Calculated properties

At the LDA level, Al1 B1 N2 [P-4m2] (+1.5% shear strain between [001] and [100]) shows an electron band mass of 0.42 mₑ.